{"formula": "Cu2CdGeTeS3", "sg": "Cm, monoclinic", "case": "H_i defect, at the chemical potential limit most favorable to the defect", "xc": "r²SCAN with HSE06 band edges", "formation energy with the Fermi level at midgap [eV]": 1.53}